First-principles data

Ag2HgGeSe3S [Cm]; r2SCAN+rVV10 (remark: has imaginary modes; may be too low, without LO-TO splitting); frequency of the highest phonon mode 373 cm-1
K3CdIn3Br8 [R-3m]; r2SCAN+rVV10; closest Cd–Br contact distance 2.81 Å; closest K–Br contact distance 3.22 Å; closest In–Br contact distance 3.28 Å
CsCu3TiSe4 [P21/m]; r²SCAN; r2SCAN gap without SOC 1.43 eV
RbRh4O8 [C2/m]; HSE; calculated VBM–CBM gap 0.13 eV
Cs3NbO2S2 [Imm2], on the lattice of Cs3VO2S2; DSH; calculated lowest direct band-gap energy E_dir 5.552 eV
PbAs2Te4(10-2) slab [P2_1/m]; r2SCAN+rVV10; surface formation energy 0.26 J m-2
Sc2Ag2AlIn [Pm]; optB88-vdW; electronic density of states near the Fermi level (within about 0.4 eV) 0.716 states/eV per atom
TaNb4C5 [R-3m], at 6 GPa; rev-vdW-DF2; atomic volume 10.9 Å³ per atom
ZrGe2 [Cmcm], S interstitial defect; r²SCAN; lattice volume expansion due to a single sulfur interstitial 33.5 Å³; M_tot(host cell + one S atom) − M_tot(host cell) 0.00 μ_B
wolframite InNbO4, In-on-Nb antisite defect; r2SCAN with HSE06 band edges (remark: further charges may be stable); (−1/−2) charge transition level above the VBM 1.64 eV; (−1/−2) charge transition level below the CBM 3.17 eV
BaHgBr6 [P2/m]; r2SCAN+rVV10; hull distance 74 meV per atom; atomisation energy per atom 2.57 eV atom⁻¹; ρ_calc 4.68 g/cm³; energy of formation including the spin-orbit interaction -1.084 eV atom⁻¹
YAlGeO5 [C2/c]; r²SCAN; hull distance 65 meV per atom; atomisation energy per atom 6.17 eV atom⁻¹; ρ_calc 4.98 g/cm³